r²SCAN gives Pd2Au4Bi3 (C2/m, no. 12) a resistivity times mean free path along worst axis of 15.7 ×10⁻¹⁶ Ω m². r²SCAN predicts that NbVC2 (R-3m, no. 166) has a resistivity times mean free path along worst axis of 11.1 ×10⁻¹⁶ Ω m². r²SCAN predicts that Ca3ZrNb2N6 (C2/m, no. 12) has a resistivity times mean free path along worst axis of 21.7 ×10⁻¹⁶ Ω m². r²SCAN gives Co2Ni7 (P-31m, no. 162) a resistivity times mean free path along worst axis of 9.81 ×10⁻¹⁶ Ω m² and a spin polarisation of current of 70 %. r²SCAN gives Sc3RhSi3 (C2/m, no. 12) a resistivity times mean free path along worst axis of 29.2 ×10⁻¹⁶ Ω m². r²SCAN predicts that BaMg2ZnGa (I4mm, no. 107) has a resistivity times mean free path along worst axis of 19.1 ×10⁻¹⁶ Ω m². r²SCAN+rVV10 gives AgSnTe2 (R-3m, no. 166) a resistivity times mean free path along worst axis of 24.8 ×10⁻¹⁶ Ω m². r²SCAN predicts that ScZr2N3 (Immm, no. 71) has a resistivity times mean free path along worst axis of 12.5 ×10⁻¹⁶ Ω m².